Simulation summary

When L12 Ni3Sn is calculated with WC, the unit cell volume (Z = 1) is 50.63 Å³ and the volume per atom is 12.66 Å³.
We ran r2SCAN+D3(BJ)-ATM on orthorhombic TiNb2Ge (Cmcm, orthorhombic) and found that its volume of the conventional unit cell (Z = 4) is 264.2 Å³.
When tetragonal Ca2Cu3AlSn4 (P-4m2, tetragonal) is calculated with SG4, the unit cell volume is 211.7 Å³ and the number of formula units Z is 1.
We ran r2SCAN+rVV10 on CdZnHf2N4 (R3m) and found that its unit cell volume (hexagonal axes, 24 atoms) is 296.2 Å³ and its volume per atom is 12.34 Å³.
When orthorhombic Si3O4 (Pbam, orthorhombic) is calculated with DFT (PBEsol), the cell volume V (14 atoms) is 140.5 Å³.
When tetragonal Zr2Ni2AlSb (I-42d, tetragonal) is calculated with HSE06 hybrid DFT, the conventional cell volume is 432.6 Å³ and the number of atoms in the cell is 24.
We ran r2SCAN meta-GGA on rhombohedral Ge4P3H7 (R3, rhombohedral) and found that its unit cell volume (hexagonal axes) is 797.2 Å³ and its number of formula units Z is 3.
When cubic PtSnTe (P2_13, cubic) is calculated with r2SCAN meta-GGA, the volume of the unit cell (12 atoms) is 280.2 Å³.
We ran DFT (PBEsol) on NaTl-type LiZn (Fd-3m) and found that its unit cell volume (16 atoms) is 222.5 Å³ and its volume per atom is 13.90 Å³.
When monoclinic InAsTe3 (P2_1/m, monoclinic) is calculated with r2SCAN+rVV10, the unit-cell volume (10 atoms) is 300.9 Å³.
We ran rVV10 on tetragonal PbCdSe2 (P4/mmm, tetragonal) and found that its cell volume V (4 atoms) is 110.2 Å³.
We ran r2SCAN+rVV10 on rhombohedral Rb4LaCe3Se8 (R-3m, rhombohedral) and found that its unit cell volume (hexagonal axes, Z = 3) is 1589 Å³ and its volume per atom is 33.10 Å³.
We ran SevenNet-0 (machine-learned potential) on monoclinic HfTi2VS8 (P2/m, monoclinic) and found that its volume of the unit cell (12 atoms) is 233.9 Å³.
We ran MACE-MPA-0+D3(BJ) (machine-learned potential) on orthorhombic HRhS2 (Pmn2_1, orthorhombic) and found that its unit cell volume is 126.2 Å³ and its number of formula units Z is 2.
When hexagonal La6OsBi2 (P-62m, hexagonal) is calculated with r2SCAN+rVV10, the unit cell volume is 287.7 Å³, the number of atoms in the cell is 9 and the volume per atom is 31.97 Å³.
When graphite (C) (P6_3/mmc, hexagonal) is calculated with DFT-LDA, the conventional cell volume (4 atoms) is 34.30 Å³.
We ran PBEsol+U on tetragonal Mg2CdZnSe4 (P-42m, tetragonal) and found that its unit-cell volume (8 atoms) is 205.3 Å³.
We ran DFT (PBEsol) on orthorhombic NbTaB2 (Pmc2_1, orthorhombic) and found that its conventional cell volume is 89.41 Å³ and its number of formula units Z is 2.
We ran PET-OMAD-S (machine-learned potential) on Ga6Al4As3NP6 (C2) and found that its volume of the conventional unit cell (40 atoms) is 789.0 Å³.
When Sr2ZnN2 (I4/mmm) is calculated with r2SCAN meta-GGA, the cell volume (Z = 2) is 189.8 Å³.
When KLiPb2Cl6 (P4/mmm) is calculated with DFT-LDA, the cell volume V is 331.8 Å³ and the number of atoms in the cell is 10.
We ran PET-OMat-S (machine-learned potential) on orthorhombic BaSr2CdTe4 (Cmmm, orthorhombic) and found that its conventional cell volume is 595.4 Å³ and its number of formula units Z is 2.
When tetragonal ScTi2Si2 (P4/mbm, tetragonal) is calculated with DFT (PBEsol), the unit cell volume is 158.3 Å³ and the number of atoms in the cell is 10.
We ran DFT (PBEsol) on orthorhombic Mg6SeTe5 (Cmmm, orthorhombic) and found that its unit cell volume is 597.3 Å³ and its number of formula units Z is 2.
When MgZn3O4 (P3m1) is calculated with r2SCAN meta-GGA, the unit cell volume is 94.48 Å³ and the number of atoms in the cell is 8.
When Ta2Al3 (C2/m) is calculated with r2SCAN meta-GGA, the volume of the unit cell (Z = 2) is 164.1 Å³.
We ran DFT (PBEsol) on trigonal Ga3Al2SbN3As3 (P31m, trigonal) and found that its unit cell volume (12 atoms) is 202.6 Å³.
We ran r2SCAN meta-GGA on trigonal SnGeC (P3m1, trigonal) and found that its unit cell volume is 231.0 Å³ and its number of formula units Z is 4.
We ran r2SCAN meta-GGA on monoclinic K2SiTe3 (C2/m, monoclinic) and found that its cell volume V is 940.6 Å³ and its number of formula units Z is 4.
When rhombohedral BaPbF6 (R-3, rhombohedral) is calculated with r2SCAN meta-GGA, the volume of the conventional unit cell (hexagonal axes, Z = 3) is 361.4 Å³.
When orthorhombic Ni5Ge (Cmme, orthorhombic) is calculated with r2SCAN meta-GGA, the volume of the conventional unit cell (24 atoms) is 261.1 Å³.
We ran DFT-LDA on tetragonal Y16AlSi11 (P-4, tetragonal) and found that its conventional cell volume (28 atoms) is 640.6 Å³.